{"formula": "Mn2FeNi9", "sg": "P-3m1", "xc": "MACE-MPA-0 (machine-learned potential)", "Hill-averaged shear modulus GH [GPa]": 100.6, "E_VRH [GPa]": 258.7, "elastic stiffness c11 [GPa]": 355.8, "elastic stiffness c12 [GPa]": 135.3, "elastic stiffness c13 [GPa]": 113.5, "elastic stiffness c33 [GPa]": 375.4}
{"formula": "Hf4AlP", "sg": "I422", "xc": "SevenNet-0 (machine-learned potential)", "Hill-averaged shear modulus GH [GPa]": 48.56, "E_VRH [GPa]": 129.3, "elastic stiffness c11 [GPa]": 196.4, "elastic stiffness c12 [GPa]": 97.66, "elastic stiffness c13 [GPa]": 97.73, "elastic stiffness c33 [GPa]": 175.6}
{"formula": "Hg5S4Te", "sg": "R3m", "xc": "PET-MAD-S 1.6 (machine-learned potential)", "Hill-averaged shear modulus GH [GPa]": 13.14, "E_VRH [GPa]": 36.21, "elastic stiffness c11 [GPa]": 68.91, "elastic stiffness c12 [GPa]": 43.78, "elastic stiffness c13 [GPa]": 35.30, "elastic stiffness c33 [GPa]": 80.55}
{"formula": "CaSiOSe2", "sg": "P212121", "xc": "SevenNet-0 (machine-learned potential)", "Hill-averaged shear modulus GH [GPa]": 17.91, "E_VRH [GPa]": 44.17, "νH": 0.233, "polycrystalline longitudinal sound velocity [km/s]": 3.806, "speed of sound (shear waves, polycrystal) [km/s]": 2.246, "Debye temperature (elastic) [K]": 261.9}
{"formula": "SrLi2InGe", "sg": "I4mm", "xc": "PET-OMAD-S (machine-learned potential)", "Hill-averaged shear modulus GH [GPa]": 15.02, "E_VRH [GPa]": 38.23, "elastic stiffness c11 [GPa]": 43.21, "elastic stiffness c12 [GPa]": 22.38, "elastic stiffness c13 [GPa]": 23.37, "elastic stiffness c33 [GPa]": 31.22}
{"formula": "RhNi2Zn3", "sg": "P4/mmm", "xc": "MACE-MPA-0 (machine-learned potential)", "Hill-averaged shear modulus GH [GPa]": 55.18, "E_VRH [GPa]": 147.0, "elastic stiffness c11 [GPa]": 170.9, "elastic stiffness c12 [GPa]": 134.5, "elastic stiffness c13 [GPa]": 127.3, "elastic stiffness c33 [GPa]": 190.4}
{"formula": "Hg2Zn2Se3Te", "sg": "C2", "xc": "PET-OMAD-S (machine-learned potential)", "Hill-averaged shear modulus GH [GPa]": 18.85, "E_VRH [GPa]": 50.51, "νH": 0.340, "polycrystalline longitudinal sound velocity [km/s]": 3.335, "speed of sound (shear waves, polycrystal) [km/s]": 1.643, "Debye temperature (elastic) [K]": 183.9}
{"formula": "BaMgC2O6", "sg": "R-3", "xc": "MACE-MPA-0+D3(BJ) (machine-learned potential)", "Hill-averaged shear modulus GH [GPa]": 31.34, "E_VRH [GPa]": 81.73, "elastic stiffness c11 [GPa]": 176.1, "elastic stiffness c12 [GPa]": 65.41, "elastic stiffness c13 [GPa]": 44.05, "elastic stiffness c33 [GPa]": 62.35}